Simulation summary

tetragonal Hg3Rh8Sc6 in P4/mmm, compare: mixture / LDA / LDA equilibrium volume: 16.32 Å³/atom / formation energy in the local density approximation: -0.755 eV atom⁻¹